Calculated properties

crystal	space group	functional	calculated band gap [eV]
Fe$_{2}$MoO$_{6}$	Aea2	r2SCAN+U	2.54